First-principles data

YIrGe2 (space group Immm) / DFT-r2SCAN / distance to the convex hull: 0.0 meV atom⁻¹ / cohesive energy Ec: 5.63 eV/atom / DOS at the Fermi level: 0.29 per eV per atom / Sommerfeld constant without mass enhancement: 2.72 mJ/(mol K²) / calculated density: 9.34 g/cm³ / formation energy E_f calculated with spin–orbit coupling (SOC): -0.869 eV/atom
Hf2Ir2Co2GaAl (space group P-4m2, #115) / PBEsol+DMFT / γ: 39.840 mJ/(mol K²)
Mn2Fe3Al4 (space group P-3m1, #164) / PBEsol, quasi-harmonic to first order, at constant pressure, with the electrons' part, if any / heat capacity at constant pressure at 300 K by PBEsol: 211.5 J/(mol K)
TbIrGe (space group Pnma, #62), element: Ge / r2SCAN, harmonic / band-edge frequency ratio f_upper/f_lower of the first phononic bandgap calculated with r2SCAN (1 if no gap exists): 1.2 / zero-point energy EZP from r2SCAN phonons: 24.7 meV atom⁻¹ / DFT (r2SCAN) vibrational entropy at T = 298 K: 116.7 J/(mol K) / r2SCAN Ge-projected mean phonon frequency ⟨ω⟩: 187 cm-1 / average force constant of the Ge atoms from the r2SCAN meta-GGA: 159 N/m / one-dimensional root-mean-square displacement of germanium at 0 K from r2SCAN: 0.0381 Å
Cu2ZrGa (space group P6_3/mmc, #194) / DFT-r2SCAN / distance to the convex hull: 21 meV atom⁻¹ / cohesive energy Ec: 4.45 eV/atom / DOS at the Fermi level: 0.42 per eV per atom / Sommerfeld constant without mass enhancement: 4.00 mJ/(mol K²) / calculated density: 7.91 g/cm³
Y4In2O (space group I4/mmm, #139) / DFT-r2SCAN / distance to the convex hull: 49 meV atom⁻¹ / cohesive energy Ec: 4.74 eV/atom / DOS at the Fermi level: 0.17 per eV per atom / Sommerfeld constant without mass enhancement: 2.80 mJ/(mol K²) / calculated density: 5.66 g/cm³
BNSO5F2 (space group P1, #1) / a learned potential, harmonic, on a structure that the potential relaxed and DFT didn't / MLIP ratio of the top to the bottom of the first phonon gap (1 if gapless): 1.06 / zero-point energy from a machine-learned potential: 104.1 meV atom⁻¹ / harmonic lattice entropy at 298 K from ML force field phonons: 195 J/(mol K)
Zr2Zn3 (space group P4/mbm) / DFT-r2SCAN / distance to the convex hull: 29 meV atom⁻¹ / cohesive energy Ec: 3.48 eV/atom / DOS at the Fermi level: 0.28 per eV per atom / Sommerfeld constant without mass enhancement: 3.30 mJ/(mol K²) / calculated density: 7.07 g/cm³
Mg2HfPd9 (space group P4/mmm, #123) / DFT-r2SCAN / distance to the convex hull: 10 meV atom⁻¹ / cohesive energy Ec: 4.50 eV/atom / DOS at the Fermi level: 0.82 per eV per atom / Sommerfeld constant without mass enhancement: 23.2 mJ/(mol K²) / calculated density: 10.63 g/cm³ / formation energy E_f calculated with spin–orbit coupling (SOC): -0.609 eV/atom
CaW2Si2C (space group P4/mmm, #123) / DFT-r2SCAN / distance to the convex hull: 87 meV atom⁻¹ / cohesive energy Ec: 6.08 eV/atom / DOS at the Fermi level: 0.42 per eV per atom / Sommerfeld constant without mass enhancement: 5.88 mJ/(mol K²) / calculated density: 8.30 g/cm³ / formation energy E_f calculated with spin–orbit coupling (SOC): -0.243 eV/atom
PdCuAuIn (space group F-43m, #216) / DFT-r2SCAN / distance to the convex hull: 53 meV atom⁻¹ / cohesive energy Ec: 3.72 eV/atom / DOS at the Fermi level: 0.32 per eV per atom / Sommerfeld constant without mass enhancement: 3.00 mJ/(mol K²) / calculated density: 12.44 g/cm³ / formation energy E_f calculated with spin–orbit coupling (SOC): -0.267 eV/atom
Y3Au4Zn2 (space group Amm2, #38) / DFT-r2SCAN / distance to the convex hull: 9 meV atom⁻¹ / cohesive energy Ec: 4.02 eV/atom / DOS at the Fermi level: 0.58 per eV per atom / Sommerfeld constant without mass enhancement: 12.42 mJ/(mol K²) / calculated density: 10.51 g/cm³ / formation energy E_f calculated with spin–orbit coupling (SOC): -0.827 eV/atom